DFT results

C$_{10}$H$_{10}$MnN$_8$O$_6$ (P$\bar{1}$) by r2SCAN+rVV10 -> electric field gradient V$_{zz}$ at Mn 4.03 ×10²¹ V/m², manganese electric field gradient (EFG) asymmetry parameter 0.13, Mn NQCC (absolute value) 32.1 MHz, maximum manganese nuclear quadrupole resonance (NQR) frequency 9.61 MHz
SrCaMn(PO4)2 (P-1) by r2SCAN+U -> electric field gradient V$_{zz}$ at Sr -7.09 ×10²¹ V/m², strontium electric field gradient (EFG) asymmetry parameter 0.65, Sr NQCC (absolute value) 52.3 MHz, maximum strontium nuclear quadrupole resonance (NQR) frequency 8.41 MHz, electric field gradient V$_{zz}$ at Ca -2.12 ×10²¹ V/m², calcium electric field gradient (EFG) asymmetry parameter 0.89
Ti8NbMo2 (C2/m) by r2SCAN meta-GGA -> electric field gradient V$_{zz}$ at Nb 8.89 ×10²¹ V/m², niobium electric field gradient (EFG) asymmetry parameter 0.17, Nb NQCC (absolute value) 68.8 MHz, maximum niobium nuclear quadrupole resonance (NQR) frequency 11.4 MHz, electric field gradient V$_{zz}$ at Mo 4.82 ×10²¹ V/m², molybdenum electric field gradient (EFG) asymmetry parameter 0.99
ZrMnGe (Pnma) by r2SCAN meta-GGA -> electric field gradient V$_{zz}$ at Zr 2.02 ×10²¹ V/m², zirconium electric field gradient (EFG) asymmetry parameter 0.68, Zr NQCC (absolute value) 8.61 MHz, maximum zirconium nuclear quadrupole resonance (NQR) frequency 2.40 MHz, electric field gradient V$_{zz}$ at Mn 1.42 ×10²¹ V/m², manganese electric field gradient (EFG) asymmetry parameter 0.65
ordered LaGe$_{0.5}$Si$_{1.5}$ (Pmm2) by r2SCAN meta-GGA -> electric field gradient V$_{zz}$ at Ge -10.4 ×10²¹ V/m², germanium electric field gradient (EFG) asymmetry parameter 0.47, Ge NQCC (absolute value) 49.3 MHz, maximum germanium nuclear quadrupole resonance (NQR) frequency 8.07 MHz
C8H6CdClN3O3S (P21) by r2SCAN+rVV10 -> electric field gradient V$_{zz}$ at Cl -7.16 ×10²¹ V/m², chlorine electric field gradient (EFG) asymmetry parameter 0.28, Cl NQCC (absolute value) 14.1 MHz, maximum chlorine nuclear quadrupole resonance (NQR) frequency 7.16 MHz
rubidium gold neptunium telluride (RbAuNpTe$_3$) (Cmcm) by r2SCAN+rVV10 -> electric field gradient V$_{zz}$ at Rb 0.63 ×10²¹ V/m², rubidium electric field gradient (EFG) asymmetry parameter 0.57, Rb NQCC (absolute value) 2.02 MHz, maximum rubidium nuclear quadrupole resonance (NQR) frequency 1.07 MHz
Ba3AgO (C2/m) by r2SCAN+rVV10 -> electric field gradient V$_{zz}$ at Ag 9.77 ×10²¹ V/m², silver electric field gradient (EFG) asymmetry parameter 0.04, electric field gradient V$_{zz}$ at O 2.33 ×10²¹ V/m², oxygen electric field gradient (EFG) asymmetry parameter 0.19, O NQCC (absolute value) 1.44 MHz, maximum oxygen nuclear quadrupole resonance (NQR) frequency 0.429 MHz
cubic calcium metasilicate perovskite (Pm$\bar{3}$m) by r2SCAN meta-GGA -> electric field gradient V$_{zz}$ at Ca 0.00 ×10²¹ V/m², electric field gradient V$_{zz}$ at Si 0.00 ×10²¹ V/m², electric field gradient V$_{zz}$ at O 9.92 ×10²¹ V/m², oxygen electric field gradient (EFG) asymmetry parameter 0.00, O NQCC (absolute value) 6.14 MHz, maximum oxygen nuclear quadrupole resonance (NQR) frequency 1.84 MHz
magnesium nickel arsenide (Mg$_6$Ni$_{16}$As$_7$) (Fm$\bar{3}$m) by r2SCAN meta-GGA -> electric field gradient V$_{zz}$ at Mg 0.46 ×10²¹ V/m², magnesium electric field gradient (EFG) asymmetry parameter 0.00, Mg NQCC (absolute value) 2.21 MHz, maximum magnesium nuclear quadrupole resonance (NQR) frequency 0.662 MHz
intermetallic SrMg$_2$Zn$_9$ (R$\bar{3}$m) by r2SCAN meta-GGA -> electric field gradient V$_{zz}$ at Sr 2.17 ×10²¹ V/m², strontium electric field gradient (EFG) asymmetry parameter 0.00, Sr NQCC (absolute value) 16.0 MHz, maximum strontium nuclear quadrupole resonance (NQR) frequency 2.67 MHz, electric field gradient V$_{zz}$ at Mg 0.01 ×10²¹ V/m²
cesium gold hydride (CsAuH$_4$) (C2/c) by r2SCAN meta-GGA -> electric field gradient V$_{zz}$ at Cs 1.55 ×10²¹ V/m², cesium electric field gradient (EFG) asymmetry parameter 0.12, Cs NQCC (absolute value) 0.129 MHz, maximum cesium nuclear quadrupole resonance (NQR) frequency 0.028 MHz
C$_4$H$_{10}$CuN$_2$O$_4$ (C2/m) by r2SCAN+rVV10 -> electric field gradient V$_{zz}$ at N -4.54 ×10²¹ V/m², nitrogen electric field gradient (EFG) asymmetry parameter 0.02, N NQCC (absolute value) 2.25 MHz, maximum nitrogen nuclear quadrupole resonance (NQR) frequency 1.70 MHz, electric field gradient V$_{zz}$ at Cu -8.10 ×10²¹ V/m², copper electric field gradient (EFG) asymmetry parameter 0.84
intermetallic MgRh$_2$Cu (P4/mmm) by r2SCAN meta-GGA -> electric field gradient V$_{zz}$ at Cu 0.02 ×10²¹ V/m²
Mg3In2Ga (Cmmm) by r2SCAN meta-GGA -> electric field gradient V$_{zz}$ at Ga -3.66 ×10²¹ V/m², gallium electric field gradient (EFG) asymmetry parameter 0.14, Ga NQCC (absolute value) 15.1 MHz, maximum gallium nuclear quadrupole resonance (NQR) frequency 7.60 MHz
ordered K$_{0.5}$Li$_{0.5}$SbS$_2$ (Cmcm) by r2SCAN meta-GGA -> electric field gradient V$_{zz}$ at K 0.72 ×10²¹ V/m², potassium electric field gradient (EFG) asymmetry parameter 0.80, K NQCC (absolute value) 1.06 MHz, maximum potassium nuclear quadrupole resonance (NQR) frequency 0.581 MHz, electric field gradient V$_{zz}$ at Li -0.103 ×10²¹ V/m², lithium electric field gradient (EFG) asymmetry parameter 0.74